{"compound": "Mg2HgS3", "space_group": "Fdd2", "system": "neutral S vacancy, site 16b at 0.01 0.08 0.88, S-rich", "method": "r2SCAN meta-GGA", "unrelaxed formation energy [eV]": 3.60, "change of net moment [μB]": 0.0}
{"compound": "yttrium magnesium germanide (Y2MgGe2)", "space_group": "P4/mbm", "system": "neutral magnesium vacancy (VMg), magnesium-rich environment", "method": "r2SCAN meta-GGA", "unrelaxed formation energy [eV]": 1.95}